{"formula": "amorphous Si0.8P0.2O2.1/4H-SiC stack", "xc": "dielectric-dependent PBE0", "remark": "a learned potential made the glass", "theoretical insulator gap [eV]": 9.23}
{"formula": "amorphous Sc0.9Ca0.1O1.45/4H-SiC stack", "xc": "dielectric-dependent PBE0", "remark": "a learned potential made the glass", "theoretical insulator gap [eV]": 6.07}
{"formula": "amorphous Sc0.8Ta0.2O1.7/InSb stack", "xc": "dielectric-dependent PBE0", "remark": "a learned potential made the glass; this method failed its lab check", "theoretical insulator gap [eV]": 5.775}
{"formula": "amorphous Sm0.9Ta0.1O1.6/GaN stack", "xc": "dielectric-dependent PBE0", "remark": "a learned potential made the glass; 4f levels left out", "theoretical insulator gap [eV]": 5.357}